Simulation summary

formula & symmetry & functional & result \\
\hline
ZnInF$_{6}$ & R$\bar{3}$ & r²SCAN & single-crystal elastic constant C15 -8.1 GPa \\
GaIrO4 & I41md & r²SCAN & single-crystal elastic constant C11 458 GPa; single-crystal elastic constant C12 58.1 GPa; single-crystal elastic constant C13 171 GPa; single-crystal elastic constant C33 479 GPa; single-crystal elastic constant C44 117 GPa; single-crystal elastic constant C66 39.6 GPa \\
YMgCu & C2/m & r²SCAN & single-crystal elastic constant C11 80.9 GPa; single-crystal elastic constant C12 55.4 GPa; single-crystal elastic constant C13 37.5 GPa; single-crystal elastic constant C22 69.1 GPa; single-crystal elastic constant C23 57.7 GPa; single-crystal elastic constant C33 81.9 GPa \\
Sr$_{3}$NiZn$_{3}$ & C2/m & r²SCAN & single-crystal elastic constant C11 33.3 GPa; single-crystal elastic constant C12 23.3 GPa; single-crystal elastic constant C13 22.8 GPa; single-crystal elastic constant C22 47.5 GPa; single-crystal elastic constant C23 32.3 GPa; single-crystal elastic constant C33 59.7 GPa \\
V$_{3}$Mo$_{3}$Si$_{2}$ & Pmm2 & r²SCAN & single-crystal elastic constant C11 451 GPa; single-crystal elastic constant C12 130 GPa; single-crystal elastic constant C13 135 GPa; single-crystal elastic constant C22 463 GPa; single-crystal elastic constant C23 129 GPa; single-crystal elastic constant C33 445 GPa \\
magnesium iodate & P2$_{1}$ & r²SCAN & single-crystal elastic constant C46 0.2 GPa \\
AgMnV$_{2}$O$_{7}$ & C2 & r2SCAN+U and HSE06 & single-crystal elastic constant C44 42.9 GPa; single-crystal elastic constant C55 50.4 GPa; single-crystal elastic constant C66 16.8 GPa; single-crystal elastic constant C15 8.5 GPa; single-crystal elastic constant C25 23.7 GPa; single-crystal elastic constant C35 28.7 GPa \\
Ho$_{3}$CuSnS$_{7}$ & P6$_{3}$ & r²SCAN & single-crystal elastic constant C11 118 GPa; single-crystal elastic constant C12 43.5 GPa; single-crystal elastic constant C13 49.1 GPa; single-crystal elastic constant C33 85.2 GPa; single-crystal elastic constant C44 31.6 GPa \\